Compound; Symmetry; System; Method; Remark; Result
Cu₂MgSiTeSe₃; Cm, no. 8; T = 300 K; r2SCAN; -; "lattice thermal conductivity 4.3 W/m-K; lattice thermal conductivity without isotope scattering 4.4 W/m-K; lattice thermal conductivity κL for 100 nm grains 2.1 W/m-K; thermal diffusivity due to phonons 2.6 mm²/s; ρc_v 1.65 MJ/(m³ K); anharmonic linewidth/frequency (heat-capacity-weighted, %) 2.2"
SnGe₈C₃; Pmm2, no. 25; -; PBEsol; without LO-TO splitting; ω_max(Γ) 708 cm⁻¹
MgNbIrZn; F-43m, no. 216; -; r2SCAN; -; average electron effective mass 0.49 m₀
SrYAgSSe₂(110) surface; Cmcm, no. 63; 3.9 Å thick; r2SCAN+rVV10; -; surface formation energy 0.87 J m⁻²
SrZn₅; Pnma, no. 62; -; r2SCAN; -; "interband imaginary permittivity ε″ at 0.5 eV 77; interband imaginary permittivity ε″ at 0.75 eV 42; interband imaginary permittivity ε″ at 1 eV 33; interband imaginary permittivity ε″ at 1.25 eV 28; interband imaginary permittivity ε″ at 1.5 eV 25; interband imaginary permittivity ε″ at 2 eV 28"
LaInOSe₂; Aem2, no. 39; -; r2SCAN + spin-orbit coupling; -; "SOC-induced valence-band spin splitting 0.00 meV; spin-splitting energy ΔE (CB) 6 meV"
CoNi4Al5; P4/mmm; -; r2SCAN; metallic, and in good metals electrons carry most of the heat; "electronic thermal conductivity from the Wiedemann–Franz law at 300 K 95 W/m-K; bulk/shear modulus ratio 1.91; longitudinal wave speed cL 7.04 km s⁻¹; shear-wave speed cs 3.91 km s⁻¹; Debye sound velocity vD 4.35 km s⁻¹; T_Debye 571 K; theoretical minimum κL 1.6 W/m-K"
In4S3Se3; Pm; sheet, 1 layer; sX-LDA; doubtful; surface EA 4.60 eV
4H-silicon carbide; P6₃mc, no. 186; P–O complex (P_C–Oᵢ); HSE06; -; binding energy of the complex (P_C• + Oᵢ′′ → (P_C–Oᵢ)′, > 0 is attractive) 0.96 eV
Ba2CoSi2O7; C2/c; at 300 K; r2SCAN+U; -; "frequency at 50% cumulative lattice thermal conductivity for 100 nm grains 56 cm⁻¹; frequency at 90% cumulative lattice thermal conductivity for 100 nm grains 213 cm⁻¹"
AuZn on 6H-SiC(000-1); -; -; r2SCAN with HSE06 band edges; this method failed its lab check; "Schottky barrier Φn 2.42 eV; Schottky barrier Φp 0.49 eV"
Na₃NpV₂S₆; C2/m, no. 12; -; r2SCAN shifted to the HSE06 gap; -; "refractive index (589 nm, nearly ⊥ ab plane) 2.33; refractive index at 589 nm in a direction 4° from the a axis 2.88; index of refraction along b at a wavelength of 589 nm 3.16"